Simulation summary

r2SCAN+rVV10 run on BaAl2Te4 in #125 finished: cell volume V (14 atoms) = 492.2 Å³
PET-OMat-S (machine-learned potential) run on Fe2Co3Pd3 in #115 finished: cell volume V = 103.6 Å³, number of atoms in the cell = 8
MS1 run on half-Heusler TiIrAs in #216 finished: cell volume V (Z = 4) = 204.1 Å³
r²SCAN run on ScPt12B6 in Cmc21 finished: cell volume V = 1033 Å³, number of formula units Z = 4
r2SCAN+rVV10 run on CdHf2N3 in #166 finished: cell volume V (hexagonal axes) = 253.4 Å³, number of atoms in the cell = 18, volume per atom = 14.08 Å³
r²SCAN run on Tl3TaSe6 in #1 finished: cell volume V (Z = 2) = 631.0 Å³
r²SCAN run on MoNi4Cu in #97 finished: cell volume V (Z = 2) = 148.7 Å³
HSE06 run on Mg3S2Se in #115 finished: cell volume V = 285.4 Å³, number of formula units Z = 2, volume per atom = 23.78 Å³
GGA-PBEsol run on Ge3SnO8 in #10 finished: cell volume V = 121.4 Å³, number of formula units Z = 1
SevenNet-l3i5 (machine-learned potential) run on InAlO3 in #161 finished: cell volume V (hexagonal axes, Z = 6) = 316.8 Å³, volume per atom = 10.56 Å³
GGA-PBEsol run on Sc3ZrO in #8 finished: cell volume V = 369.0 Å³, number of atoms in the cell = 20
rMS-RPBEl run on Y2NiGa in #123 finished: cell volume V = 84.99 Å³, number of atoms in the cell = 4
MACE-MPA-0+D3(BJ) (machine-learned potential) run on lutetium tantalate in #13 finished: cell volume V (12 atoms) = 141.5 Å³
SCAN run on zinc-blende hafnium monocarbide finished: cell volume V (Z = 4) = 124.6 Å³
PET-OMat-S (machine-learned potential) run on VNiSi in #216 finished: cell volume V (Z = 4) = 163.6 Å³, volume per atom = 13.63 Å³
r2SCAN+rVV10 run on VSbO4 in Cc finished: cell volume V = 331.2 Å³, number of formula units Z = 4
LAK run on Hf3RuIn2 in #123 finished: cell volume V = 126.0 Å³, number of formula units Z = 1
GAM run on Ba3SnTe4 in #25 finished: cell volume V = 360.1 Å³, number of atoms in the cell = 8
SevenNet-0 (machine-learned potential) run on Cs2Cd2I3Br3 in #166 finished: cell volume V (hexagonal axes) = 1188 Å³, number of formula units Z = 3
GGA-PBEsol run on GeSi5 in #51 finished: cell volume V (Z = 2) = 246.6 Å³
r2SCAN+D4 run on iodine trichloride in #2 finished: cell volume V (8 atoms) = 241.6 Å³
SOGGA run on LuGe in P21/m finished: cell volume V (Z = 2) = 81.15 Å³
r²SCAN run on LaCo3Ni2 in #191 finished: cell volume V = 85.74 Å³, number of atoms in the cell = 6, volume per atom = 14.29 Å³
LDA run on CaMgTl2I6 in #6 finished: cell volume V = 359.6 Å³, number of atoms in the cell = 10
rigid-ion Morse (force field) run on SnGeSi4O12 in #5 finished: cell volume V (Z = 2) = 509.2 Å³, volume per atom = 14.15 Å³
SevenNet-l3i5 (machine-learned potential) run on HfTiTe3 in #11 finished: cell volume V = 266.5 Å³, number of atoms in the cell = 10
r²SCAN run on Nb3Ru in Immm finished: cell volume V = 134.2 Å³, number of formula units Z = 2
rev-vdW-DF2 run on boron nitride in #187 finished: cell volume V = 35.36 Å³, number of formula units Z = 2, volume per atom = 8.840 Å³
LDA run on SnCdSeTe in #186 finished: cell volume V (Z = 2) = 244.9 Å³
r2SCAN+rVV10 run on Hg8Mo3O13 in P2/c finished: cell volume V = 797.8 Å³, number of atoms in the cell = 48
GGA-PBE run on NiCuAl2 in P4/mmm finished: cell volume V = 50.73 Å³, number of atoms in the cell = 4
r²SCAN run on Mn2SiN in #194 finished: cell volume V = 90.24 Å³, number of atoms in the cell = 8